First-principles data

* amorphous Si36N35C29 at 2.756 g/cm³: r2SCAN+rVV10 (remark: a learned potential made the glass) mean Born charge (C) -0.84 e, mean Born charge (N) -2.63 e, mean Born charge (Si) 3.23 e
* melt-quenched amorphous Zn0.4B0.24Ge0.18Si0.18O1.48: r2SCAN+rVV10 (remark: a learned potential made the glass) mean Born charge (B) 2.25 e, mean Born charge (Ge) 3.32 e, mean Born charge (O) -1.74 e, mean Born charge (Si) 3.26 e, mean Born charge (Zn) 2.12 e
* melt-quenched amorphous Se0.44As0.31Ge0.25: r2SCAN+rVV10 (remark: a learned potential made the glass) mean Born charge (As) 0.24 e, mean Born charge (Ge) 2.18 e, mean Born charge (Se) -1.44 e
* melt-quenched amorphous Si0.72Ti0.16Al0.12O1.94: r2SCAN+rVV10 (remark: a learned potential made the glass) mean Born charge (Al) 2.75 e, mean Born charge (O) -1.73 e, mean Born charge (Si) 3.36 e, mean Born charge (Ti) 3.81 e
* melt-quenched amorphous boron-carbon-nitrogen-hydrogen (46 at.% B, 15 at.% C, 10 at.% N and 29 at.% H, mass density 2.484 g cm⁻³): r2SCAN+rVV10 (remark: a learned potential made the glass; the glass is under strong stress) mean Born charge (B) 0.80 e, mean Born charge (C) -1.16 e, mean Born charge (H) 0.05 e, mean Born charge (N) -2.00 e
* melt-quenched amorphous Hf0.67Al0.22Ti0.11O1.89: r2SCAN+rVV10 (remark: a learned potential made the glass) mean Born charge (Al) 3.08 e, mean Born charge (Hf) 4.96 e, mean Born charge (O) -2.38 e, mean Born charge (Ti) 4.57 e
* melt-quenched amorphous Si0.72Ca0.16P0.06Ti0.06O1.87: r2SCAN+rVV10 (remark: a learned potential made the glass) mean Born charge (Ca) 2.36 e, mean Born charge (O) -1.70 e, mean Born charge (P) 3.52 e, mean Born charge (Si) 3.27 e, mean Born charge (Ti) 3.96 e
* melt-quenched amorphous silicon aluminum yttrium oxynitride (Al/(Si+Al+Y) = 0.3, Y/(Si+Al+Y) = 0.05, N/(N+O) = 0.55): r2SCAN+rVV10 (remark: a learned potential made the glass) mean Born charge (Al) 2.78 e, mean Born charge (N) -2.31 e, mean Born charge (O) -1.96 e, mean Born charge (Si) 3.17 e, mean Born charge (Y) 3.68 e
* melt-quenched amorphous zirconium hafnium oxynitride (Hf/(Zr+Hf) = 0.39, N/(N+O) = 0.5): r2SCAN+rVV10 (remark: a learned potential made the glass) mean Born charge (Hf) 4.86 e, mean Born charge (N) -3.45 e, mean Born charge (O) -2.79 e, mean Born charge (Zr) 5.06 e
* amorphous Si59Ge24Al17 oxide: r2SCAN+rVV10 (remark: a learned potential made the glass) mean Born charge (Al) 2.66 e, mean Born charge (Ge) 3.14 e, mean Born charge (O) -1.62 e, mean Born charge (Si) 3.21 e
* amorphous Nb62Ti20Si7Te11 oxide: r2SCAN+rVV10 (remark: a learned potential made the glass) mean Born charge (Nb) 6.26 e, mean Born charge (O) -2.48 e, mean Born charge (Si) 4.37 e, mean Born charge (Te) 4.53 e, mean Born charge (Ti) 5.26 e
* melt-quenched amorphous hafnium lanthanum silicon oxynitride (La/(Hf+La+Si) = 0.23, Si/(Hf+La+Si) = 0.07, N/(N+O) = 0.43): r2SCAN+rVV10 (remark: a learned potential made the glass) mean Born charge (Hf) 4.65 e, mean Born charge (La) 4.27 e, mean Born charge (N) -3.19 e, mean Born charge (O) -2.65 e, mean Born charge (Si) 3.27 e